chopinite Mg₃(PO₄)₂, temperature: 300 K
functional: r2SCAN
frequency at which the normalised accumulated lattice thermal conductivity reaches 50%: 84 cm⁻¹
frequency at which the normalised accumulated lattice thermal conductivity reaches 90%: 195 cm⁻¹

tetragonal intermetallic MoNi₁₂Ga₃ (P4/mmm)
functional: r2SCAN+SOC
magnetic polarization J (spin only): 0.08 T

tetragonal strontium iron aluminum oxide Sr₂FeAlO₆ (P4/mmm)
functional: r2SCAN+U
remark: may be too low, without LO-TO splitting
maximum phonon frequency: 714 cm⁻¹

tetragonal Sn₅TeSe₄(100) slab (I4), Se termination above Sn, from the bulk band edges
functional: HSE06
surface ionization potential (IP): 4.42 eV

monoclinic calcium platinum antimonide Ca₈Pt₂Sb (C2/m)
functional: r2SCAN
real part of the dielectric function at 633 nm: -4.8
imaginary part of the relative permittivity at 633 nm: 10

hexagonal palladium platinum telluride PdPtTe₂ (P6̄m2), m/n superlattice, m = 2, n = 2
functional: PBEsol
volume per atom: 21.2 A^3/atom

orthorhombic calcium bismuth oxide Ca₄Bi₆O₁₃ (Amm2), n-type conduction
functional: HSE06+SOC
maximum PF/τ at room temperature: 13 ×10¹⁰ W/(m K² s)
maximum PF/τ at 600 K: 26 ×10¹⁰ W/(m K² s)
maximum PF/τ at 900 K: 37 ×10¹⁰ W/(m K² s)

tetragonal MgAl₂SiN₄ (I4̄2m), scandium incorporated on the magnesium sublattice (ScMg), optimal growth conditions for forming the defect
functional: r2SCAN with HSE06 band edges
remark: further charges may be stable
formation energy (E_F = E_g/2): 0.02 eV

alpha-quartz SiO2 (P3221), Al on Si's site next to a vacancy of O
functional: HSE06
binding energy for Fermi level at the valence band maximum (> 0 is attractive): 1.46 eV
binding energy for Fermi level in the middle of the gap (> 0 is attractive): 0.09 eV
binding energy for Fermi level at the conduction band minimum (> 0 is attractive): 0.05 eV
binding energy for neutral pair from neutral constituents (> 0 is attractive): 2.34 eV

orthorhombic intermetallic YMnSn₂ (Pbam)
functional: r2SCAN
DOS at the Fermi level (SOC included): 0.45 per eV per atom

CaPtCuSi2 (I-4m2), (103) surface, ending in Cu over Si
functional: r2SCAN
vacuum work function: 3.82 eV

cubic Ca₃NF₃ (Pm3̄m)
functional: r2SCAN
shear modulus: 57.3 GPa
elastic modulus (E): 139 GPa
Poisson's ratio: 0.22
theoretical density: 2.91 g/cm3
bulk modulus (K): 81.8 GPa
universal elastic anisotropy index: 0.22

chalcopyrite ZnGeSb2 (I-42d), (110) surface
functional: r2SCAN
surface ionization potential (IP): 4.74 eV

orthorhombic strontium calcium oxide Sr₂CaO₃ (Fddd), holes in the valence band
functional: HSE06+SOC
Seebeck coefficient (1e+18 cm⁻³ doping, 300 K): 656 uV/K
Seebeck coefficient (1e+19 cm⁻³ doping, 300 K): 459 uV/K
Seebeck coefficient (1e+20 cm⁻³ doping, 300 K): 273 uV/K
Seebeck coefficient (1e+21 cm⁻³ doping, 300 K): 138 uV/K

orthorhombic barium silver germanide BaAgGe (Pmma)
functional: r2SCAN
principal component of the electric field gradient at the barium site: -4.14 ×10²¹ V/m²
η_Q(Ba): 0.66
absolute value of the nuclear quadrupole coupling constant of barium: 23.6 MHz
highest-frequency Ba NQR line: 12.6 MHz
principal component of the electric field gradient at the silver site: 13.8 ×10²¹ V/m²
η_Q(Ag): 0.82

monolayer SnO on NiAl(110)
functional: r2SCAN+rVV10
ideal work of separation (unrelaxed): 1.09 J m⁻²
out-of-plane spacing between the 2D layer and the electrode: 2.43 angstrom
WF of the contact: 4.88 eV
VL shift on addition of the two-dimensional layer: -1.41 eV